DFT results

CsSe₃YZn in Cmcm, #63
functional: r²SCAN and r²SCAN+rVV10
ωLO,max: 250 cm^-1

Ge₃O₈Zn₂ in C2/m, #12
functional: r2SCAN
ωLO,max: 761 cm^-1

Au₃F₁₂La in R3̄c, #167
functional: r2SCAN
ωLO,max: 656 cm^-1

ZnSO4 in Cmcm
functional: r2SCAN
ωLO,max: 1262 cm^-1

B₆Ba₂O₁₂Sr in R3̄c, #167
functional: r2SCAN
ωLO,max: 1516 cm^-1

AgCNO in P2₁/m, #11
functional: r²SCAN and r²SCAN+rVV10
ωLO,max: 2347 cm^-1

Ruddlesden-Popper Al₂O₇Sm₂Sr
functional: r2SCAN
ωLO,max: 776 cm^-1

FTl in Pbcm, #57
functional: r²SCAN and r²SCAN+rVV10
ωLO,max: 343 cm^-1

CaFe2(P2O7)2 in P-1
functional: r²SCAN+U and HSE06
ωLO,max: 1295 cm^-1

Cs₃H₅Mg in I4/mcm, #140
functional: r2SCAN
ωLO,max: 1266 cm^-1

LuTe₂Tl in R3̄m, #166
functional: r²SCAN and r²SCAN+rVV10
ωLO,max: 160 cm^-1

O₁₂Pb₄TiZr₃ in P1, #1
functional: r2SCAN
ωLO,max: 800 cm^-1

KH2PO4 in Fdd2
functional: r2SCAN
ωLO,max: 2638 cm^-1

lambda-BNdO₃
functional: r2SCAN
ωLO,max: 1412 cm^-1

F₂GeO₄V₂ in Pnma, #62
functional: r²SCAN+U and HSE06
ωLO,max: 854 cm^-1

UO₂(O₂)·4H₂O in C2/c, #15
functional: r²SCAN and r²SCAN+rVV10
ωLO,max: 3554 cm^-1